compound, space group, method, remark, result
HoRhO3 perovskite, -, r²SCAN, -, unit-cell volume 224.8 Å³; number of atoms in the cell 20
rhombohedral Al3GaS6, R3, GGA-PBE, -, "unit cell volume (hexagonal axes, 30 atoms) 535.0 Å³; volume per atom 17.83 Å³"
rhombohedral Ni2Sn3As3, R-3, r²SCAN, -, "volume of the unit cell (hexagonal axes, Z = 6) 994.6 Å³"
hexagonal La6CuAuAl6Si4, P-62m, GGA-PBEsol, -, cell volume 389.5 Å³; number of atoms in the cell 18; volume per atom 21.64 Å³
tetragonal HfPdMn, I4mm, r²SCAN+rVV10, not the ground state, volume of the unit cell (6 atoms) 100.2 Å³
tetragonal BaSrLa4Cd2O10, I422, GGA-PBEsol, -, unit cell volume 567.6 Å³; number of atoms in the cell 36
orthorhombic BaNi2P4, Immm, AM05, -, volume of the conventional unit cell 240.0 Å³; number of atoms in the cell 14; volume per atom 17.14 Å³
tetragonal CaAl2S4 (calcium thioaluminate), I422, r²SCAN, -, unit cell volume 308.1 Å³; number of atoms in the cell 14
tetragonal Y7InN7, P4/mmm, r²SCAN, -, volume of the unit cell 699.3 Å³; number of formula units Z 3
Hf5Mn4Ru, P4/mmm, N12, -, cell volume (10 atoms) 154.7 Å³; volume per atom 15.47 Å³
orthorhombic Pb(OH)I (lead iodide hydroxide), Pnma, r²SCAN, -, unit cell volume (16 atoms) 353.8 Å³; volume per atom 22.11 Å³
BeZn4Te5, I-4m2, PET-OMAD-S (machine-learned potential), -, volume of the unit cell (20 atoms) 535.7 Å³
rhombohedral Ge3C2, R3m, GFN1-xTB (tight binding), -, "unit cell volume (hexagonal axes, 30 atoms) 461.3 Å³"
NaCaTa2O6, R32, r²SCAN, -, "volume of the conventional unit cell (hexagonal axes, 30 atoms) 363.0 Å³"
Ba3Ru2O8, C2/m, r²SCAN, -, conventional cell volume 431.1 Å³; number of formula units Z 2
Ti2SiAsTe2, P-4m2, rVV10, -, unit-cell volume 130.8 Å³; number of atoms in the cell 6; volume per atom 21.81 Å³
tetragonal LiGaS2 (lithium gallium sulfide), I-42d, GGA-PBEsol, -, unit cell volume (16 atoms) 315.4 Å³; volume per atom 19.71 Å³
orthorhombic CeV2O7, Cmc21, r²SCAN, -, cell volume V 480.8 Å³; number of formula units Z 4
trigonal GaAlSb2, P3m1, GGA-PBEsol, -, cell volume V 115.8 Å³; number of atoms in the cell 4
orthorhombic Nb6HI11, Pccn, r²SCAN+rVV10, -, unit cell volume (72 atoms) 2393 Å³
tetragonal Ba2ZrPbO6, P4/mmm, SevenNet-0 (machine-learned potential), -, unit cell volume 159.3 Å³; number of atoms in the cell 10
trigonal AlSnN, P-3m1, r²SCAN+rVV10, -, cell volume 113.8 Å³; number of formula units Z 2
tetragonal BaMg2ZnGa, I4mm, r²SCAN, -, cell volume V 258.7 Å³; number of formula units Z 2; volume per atom 25.87 Å³
Dy3Pt5Al, P-62m, GGA-PBE, -, unit cell volume (9 atoms) 174.2 Å³